First-principles data

When Al₃SbAs₂ in #164 (P3m1 site ordering, fraction of unlike pairs = 33%) is calculated with TPSS (remark: doubtful: it includes the strain energy of another functional's geometry), the formation energy is -0.15 eV/atom.
We ran r2SCAN+rVV10 on CaMgTe2 in R-3m and found that its formation energy is -1.44 eV/atom.
We ran r²SCAN on MnNi₄ in #87 and found that its formation energy is -0.11 eV/atom.
When antiperovskite Ce₃AlC is calculated with r²SCAN, the formation energy is -0.33 eV/atom.
When copper(II) tantalate (CuTa₂O₆) in #71 is calculated with r²SCAN, the formation energy is -2.56 eV/atom.
When NaSn₅ in #113 is calculated with r²SCAN, the formation energy is -0.07 eV/atom.
We ran r²SCAN on LaRh₂B₂ in #139 and found that its formation energy is -0.72 eV/atom.
We ran r²SCAN on Cd₄ZnS₃Se₂ in #160 and found that its formation energy is -0.81 eV/atom.
When BaAg2Al in P63/mmc is calculated with r²SCAN, the formation energy is -0.26 eV/atom.
When ordered Hf₀.₂₅Zr₀.₇₅Si₂ in #2 is calculated with BEEF-vdW (remark: doubtful: it includes the strain energy of another functional's geometry), the formation energy is -0.61 eV/atom.
When NaBaScSi2O7 in P21/m is calculated with r2SCAN+rVV10, the formation energy is -3.25 eV/atom.
When Y₂MgSb₄ in #115 is calculated with r2SCAN+rVV10, the formation energy is -0.85 eV/atom.
We ran r2SCAN+U on NaIn₂MoF₈ in #12 and found that its formation energy is -2.68 eV/atom.
When Sc₂Ag₂Cu₂InSn in #115 is calculated with PET-MAD-S 1.6 (machine-learned potential), the formation energy is -0.30 eV/atom.
We ran r²SCAN on YMn4Ga4Al4 in I4/mmm and found that its formation energy is -0.34 eV/atom.
When SnIrSe in #14 is calculated with r²SCAN, the formation energy is -0.46 eV/atom.